Computed values

Zn-Zr compound ZnZr3 (space group Cmcm) by optB88-vdW → formation energy -0.08 eV/atom
Cs2NbNiS4 (space group Fddd) by r2SCAN+rVV10 → formation energy -1.26 eV/atom
Cs2HgSe2 (space group Pbam) by HSE06, corrected for spin-orbit coupling → formation energy -1.01 eV/atom
SbAsO4 (space group Pnma) by r²SCAN → formation energy -1.36 eV/atom
La-Ni-Au compound La3Ni8Au (space group R3m) by r²SCAN → formation energy -0.28 eV/atom
Au-Ag-Sn compound Au8AgSn2 (space group C2/m) by PBEsol → formation energy -0.06 eV/atom
Ca2Hf3O8 (calcium hafnium oxide) (space group C2/m) by r²SCAN → formation energy -3.63 eV/atom
Ba2YS3 (barium yttrium sulfide) (space group C2/m) by r²SCAN → formation energy -2.36 eV/atom
SrMg5Sn2O (strontium magnesium tin oxide) (space group Cm) by rMS-RPBEl → formation energy -0.61 eV/atom
HfHSeBr (space group R3m) by r2SCAN+rVV10 → formation energy -1.27 eV/atom
CuCdAlS3 (copper cadmium aluminum sulfide) (space group Cm) by SOGGA → formation energy -0.69 eV/atom
H2BOF3·H2O (space group P2_1/c) by r2SCAN+rVV10 → formation energy -1.93 eV/atom